First-principles data

Task: estimate the OFR2 result for Cr₄Ga in I4/m.
Answer: cell volume 115.5 Å³ and number of formula units Z 2

Task: estimate the GGA-PBE result for barium aluminum tantalate in Fm3̄m.
Answer: cell volume (Z = 4) 518.0 Å³